Computed values

Measurements on Pb on C (diamond) find a Schottky barrier for holes of 0.8 eV ((001) face, hydrogen-terminated surface, I-V).
Q: What does r2SCAN with HSE06 band edges give for a film of Pb on diamond(111) (remark: this method failed its lab check)?
A: The Ec − EF at the interface is 4.13 eV and the EF − Ev at the interface is 1.17 eV.

Q: What does r2SCAN meta-GGA give for the (310) surface of Sc13Ru7IrPt6Si in P1?
A: The γ_surf is 1.90 J/m2.

Task: estimate the r2SCAN+rVV10 result for orthorhombic Nb3B4(001) grown on hexagonal AlN(10-10).
Answer: closest atomic contact across the interface 2.44 Å and interface dipole potential 0.770 eV

Q: What does r2SCAN meta-GGA give for CaAu3Sn3 in P21/m?
A: The formation energy is -0.34 eV/atom.